{"formula": "K4O12PaTa3", "sg": "Im-3m", "xc": "r2SCAN meta-GGA", "electric field gradient asymmetry η at the tantalum nucleus": 0.00, "magnitude of the Ta quadrupole coupling constant [MHz]": 2013, "max. NQR freq. (Ta) [MHz]": 431}
{"formula": "A-site-ordered perovskite Cu3Fe4O12Y", "xc": "r2SCAN+U", "electric field gradient asymmetry η at the iron nucleus": 0.00, "O-site V_zz [×10²¹ V/m²]": 8.13, "electric field gradient asymmetry η at the oxygen nucleus": 0.97, "magnitude of the O quadrupole coupling constant [MHz]": 5.03, "max. NQR freq. (O) [MHz]": 1.34}
{"formula": "AmCs2I6Li", "sg": "Fm-3m", "xc": "r2SCAN+rVV10", "electric field gradient asymmetry η at the iodine nucleus": 0.21, "magnitude of the I quadrupole coupling constant [MHz]": 241, "max. NQR freq. (I) [MHz]": 71.7}
{"formula": "Ba3Lu2O9Os", "sg": "P-3m1", "xc": "r2SCAN meta-GGA", "electric field gradient asymmetry η at the lutetium nucleus": 0.00, "magnitude of the Lu quadrupole coupling constant [MHz]": 12.0}
{"formula": "Ir3Mo2Zn", "sg": "P4/mmm", "xc": "r2SCAN meta-GGA", "electric field gradient asymmetry η at the molybdenum nucleus": 0.00, "Zn-site V_zz [×10²¹ V/m²]": -0.19, "electric field gradient asymmetry η at the zinc nucleus": 0.00}
{"formula": "Ba2S", "sg": "P4_2/mnm", "xc": "r2SCAN+rVV10", "electric field gradient asymmetry η at the barium nucleus": 0.05, "electric field gradient asymmetry η at the sulfur nucleus": 0.49}
{"formula": "Ir2TaW", "sg": "P4/mmm", "xc": "r2SCAN meta-GGA", "electric field gradient asymmetry η at the tantalum nucleus": 0.00, "electric field gradient asymmetry η at the tungsten nucleus": 0.00}
{"formula": "Ba2Ca3Sr4", "sg": "C2/m", "xc": "r2SCAN meta-GGA", "electric field gradient asymmetry η at the barium nucleus": 0.23}